Simulation summary

| Crystal | Symmetry | System | Theory | Remark | Result |
|---|---|---|---|---|---|
| Y2Pt4GaAl | #164 | - | DFT (r2SCAN) | - | absorption of a small sphere in water (400 to 700 nm) 23 μm²/μm³; absorption of a small sphere in water (700 to 1350 nm) 5.1 μm²/μm³ |
| Y2ZnO4 | #12 | Zn vacancy (VZn) | r2SCAN with HSE06 band edges | - | unpaired electrons (charge +2) 2; unpaired electrons (charge +1) 1; unpaired electrons (charge 0) 0.00; unpaired electrons (charge -1) 1; unpaired electrons (charge -2) 0.00 |
| LaYPt4Ge4 | P4mm | - | DFT (r2SCAN) | - | field gradient Vzz (La) 3.01 ×10²¹ V/m²; field gradient's asymmetry (La) 0.00; quadrupole coupling size (La) 15.0 MHz; highest NQR line (La) 3.21 MHz; field gradient Vzz (Y) 0.76 ×10²¹ V/m²; field gradient's asymmetry (Y) 0.00 |
| B1 lead monotelluride | - | free carriers (electrons) | r2SCAN + SOC | The undoped crystal's own electrons and holes change the coefficient by 10 μV/K or more up to 10¹⁸ per cm³ at 300 K, up to 10¹⁹ at 600 K and up to 10¹⁹ at 900 K, and the second set's often at heavier doping and lower temperature too. Those values hang on the gap, and on giving electrons and holes the same relaxation time. r2SCAN usually makes a gap too narrow. HSE06 gives these bands a gap of 0.20 eV | Seebeck coefficient at 600 K (doping 1e+18 per cm³) -52 μV/K; Seebeck coefficient at 600 K (doping 1e+19 per cm³) -150 μV/K; Seebeck coefficient at 600 K (doping 1e+20 per cm³) -87 μV/K |
| Li3TaSe2Te2 | Cmm2 | - | DFT (PBEsol) | without LO-TO splitting | highest zone-center phonon frequency 388 cm⁻¹ |
| CoTaSe2 | #14 | - | r2SCAN+rVV10 | - | net magnetic moment 0.0 μB per atom |
| C5H12N8O8 | I-4 | - | r2SCAN+rVV10 | - | mean electron effective mass 3.60 electron masses |
| AgAsSeO6 | #149 | at 300 K | DFT (r2SCAN) | - | median speed (heat carriers along the best direction) 2.5 km/s; median lifetime (heat carriers along the best direction) 2.6 ps |
| Co9ZnGe2 | #194 | - | DFT (r2SCAN) | - | density 8.99 g/cm³; energy above competing phases 89 meV/atom; cohesive energy 4.27 eV/atom; states at Fermi level 0.48 per eV per atom |
| Be(NO3)2·4H2O | #122 | - | r2SCAN + SOC | - | valence spin splitting 0.00 meV; conduction spin splitting 0.00 meV |
| AlInGaBAs4 | #6 | - | DFT-LDA | - | theoretical smallest direct gap 0.351 eV |
| PuOI | #129 | - | r2SCAN+rVV10 | - | largest spin moment within a sphere 4.37 μB |